First-principles data

Al1 Te1 (C2/m) by PET-MAD-S 1.6+D3(BJ) (machine-learned potential) => formation energy -0.4 eV/atom
Rb3VCl6 (C2/c) by r²SCAN+U+rVV10 => modulus of rigidity 10.2 GPa, Young's modulus 26.6 GPa, lateral contraction ratio ν 0.30, calculated density 3.04 g/cm^3, bulk modulus B 21.4 GPa, A_U 0.13
ZnSb2O6 (100) (P42/mnm) with a PtCoO2 (11-20) (R-3m) overlayer by r²SCAN+rVV10 (remark: this method failed a lab check: work of separation) => work of separation W_sep 1.40 J m-2
amorphous Si71Ba19P10 oxide by r²SCAN+rVV10 (remark: a learned potential made the glass; this method failed its lab check; its conductivities tend to be low) => thermal conductivity (Allen-Feldman, 100 K) 0.353 W/(m·K), thermal conductivity (Allen-Feldman, 150 K) 0.474 W/(m·K), thermal conductivity (Allen-Feldman, 200 K) 0.560 W/(m·K), thermal conductivity (Allen-Feldman, 250 K) 0.624 W/(m·K), thermal conductivity (Allen-Feldman, 400 K) 0.742 W/(m·K), thermal conductivity (Allen-Feldman, 500 K) 0.786 W/(m·K)